{"formula": "HoVO3", "sg": "Pnma", "xc": "r²SCAN+DMFT on the frontier bands at 600 K, paramagnetic", "remark": "4f levels left out; 4f moments left out", "paramagnetic band gap from DMFT on the frontier bands [eV]": 1.71, "persistent local magnetic moment (frontier-band DMFT) [μB]": 2}